First-principles data

## Ru₁₆FeSi₁₅ (Fm3̄m, No. 225)
r2SCAN meta-GGA results
net magnetic moment: 3.45 μB/formula unit

## Mn2AlIn (P4/mmm)
PBEsol+SOC results
remark: another spin order may be lower
net moment per formula unit: 5.10 μB

## ZrLu₂S₅ (C2/m, No. 12)
r²SCAN+rVV10 results
net moment: 0.00 μB/formula unit

## Rb3ReO5 (P-1)
r2SCAN meta-GGA results
magnetic moment: 0.00 μB/formula unit